1. cubic NiRb3H6 in Fm-3m: HSE06 ν (Hill average) 0.386, polycrystalline longitudinal sound velocity 2.730 km/s, shear sound speed (polycrystalline) 1.176 km/s, θD from the mean sound velocity 154.9 K
2. Sc2CoPt3Ag2 in Fmmm: PBEsol ν (Hill average) 0.299, polycrystalline longitudinal sound velocity 4.691 km/s, shear sound speed (polycrystalline) 2.513 km/s, θD from the mean sound velocity 335.6 K
3. cubic Ni4PtNb in F-43m: PBEsol ν (Hill average) 0.293, polycrystalline longitudinal sound velocity 5.917 km/s, shear sound speed (polycrystalline) 3.203 km/s, θD from the mean sound velocity 464.8 K
4. cubic AlZr3C in Pm-3m: HSE06 ν (Hill average) 0.243, polycrystalline longitudinal sound velocity 6.878 km/s, shear sound speed (polycrystalline) 4.008 km/s, θD from the mean sound velocity 502.8 K
5. cubic Ni2Ta in Fd-3m: HSE06 ν (Hill average) 0.368, polycrystalline longitudinal sound velocity 5.054 km/s, shear sound speed (polycrystalline) 2.309 km/s, θD from the mean sound velocity 333.0 K
6. cubic MgAgY2 in Fm-3m: PET-OMat-S (machine-learned potential) ν (Hill average) 0.307, polycrystalline longitudinal sound velocity 3.994 km/s, shear sound speed (polycrystalline) 2.108 km/s, θD from the mean sound velocity 237.9 K
7. tetragonal In5CdLa in P4/mmm: r²SCAN ν (Hill average) 0.329, polycrystalline longitudinal sound velocity 3.222 km/s, shear sound speed (polycrystalline) 1.627 km/s, θD from the mean sound velocity 180.7 K